DFT results

PBE+U run on K3Mn2O2F7 in C2/c (remark: another spin order may be lower) finished: net magnetic moment = 6.01 μB/formula unit
r2SCAN+rVV10 run on Be2I3Cl in C2 finished: net moment per formula unit = 0.00 μB
DFT (r2SCAN) run on ZnBeO2 in Pna21 finished: net moment per formula unit = 0.00 μB
DFT (r2SCAN) run on LiMo2BO8 in Pc finished: total magnetic moment = 0.00 μB per formula unit
DFT (LDA) run on MgFeO2 in P4/mmm (remark: another spin order may be lower) finished: magnetic moment = 2.61 μB per formula unit
DFT (PBE) run on AuGa2Bi in P-3m1 finished: magnetic moment = 0.00 μB/formula unit
DFT (LDA) run on RbBiTi2O6 in Pm finished: M_tot = 0.00 μB per formula unit
DFT (r2SCAN) run on Ca3TiO5 in R-3m finished: total magnetic moment per formula unit = 0.00 μB
DFT (r2SCAN) run on VCrFeSb3 in R3c finished: total magnetic moment per formula unit = 0.00 μB
DFT (r2SCAN) run on Ga2TaNb3O12 in Cmmm finished: magnetic moment per formula unit = 0.00 μB
DFT (r2SCAN) run on TmCuGe in P63mc (remark: 4f moments left out) finished: magnetic moment = 0.00 μB per formula unit
DFT (r2SCAN) run on CaRhAl in Pnma finished: total spin moment = 0.00 μB/formula unit
r2SCAN+rVV10 run on Ba2GaPbN in P21/m finished: total magnetic moment = 0.00 μB per formula unit
DFT (PBE) run on PrOs2B2 in Fddd (remark: 4f moments left out) finished: magnetic moment per formula unit = 0.00 μB
DFT (PBEsol) run on PdAu3Re4N8 in P63/mmc finished: net magnetisation per formula unit = 0.00 μ_B
DFT (r2SCAN) run on anti-CdI2-type Ti2O in P-3m1 finished: net magnetic moment = 0.00 μB/formula unit
r2SCAN+U+rVV10 run on TiSbO2 in Pm finished: magnetic moment per formula unit = 0.00 μB
r2SCAN+rVV10 run on MgIn4Sn2Te5I4 in P3m1 finished: net moment per formula unit = 0.00 μB
DFT (r2SCAN) run on Sc2Mg2Zr in I4/mmm finished: net magnetic moment = 0.00 μB/formula unit
DFT (r2SCAN) run on SrSc2SiO6 in C2 finished: total spin moment per formula unit = 0.00 μB
r2SCAN+rVV10 run on TiSnGe2Se6 in R3 finished: total spin moment = 0.00 μB/formula unit
r2SCAN+rVV10 run on KAlS2 in I-4 finished: magnetic moment = 0.00 μB/formula unit
DFT (r2SCAN) run on GeSi4C5 in I-4 finished: net magnetisation per formula unit = 0.00 μ_B
r2SCAN+U+rVV10 run on Cu2CdTe3O8Cl2 in P2/c finished: total magnetic moment per formula unit = 0.00 μB
r2SCAN+U run on CaMgCo2F8 in Cmmm finished: magnetic moment = 0.00 μB/formula unit
hybrid DFT (HSE06) run on Mg5CdS6 in P31m finished: total spin moment = 0.00 μB/formula unit
r2SCAN+rVV10 run on B2 CaHg finished: net magnetic moment = 0.00 μB/formula unit
SCAN run on cubic cobalt monogermanide (remark: other calculations of this phase find no net moment) finished: net moment per formula unit = 1.01 μB
RPBE run on CoFe in Cmmm finished: total magnetic moment = 4.38 μB/formula unit
DFT (r2SCAN) run on Er2LuC2 in C2/m (remark: 4f moments left out; the magnetic order is undecided) finished: magnetic moment = 0.98 μB per formula unit
r2SCAN+rVV10 run on Zr2N2Te in I4/mmm finished: total spin moment per formula unit = 0.00 μB
DFT (r2SCAN) run on Pr2Co2Si2Cl in P-4m2 (remark: 4f moments left out) finished: total spin moment = 0.00 μB/formula unit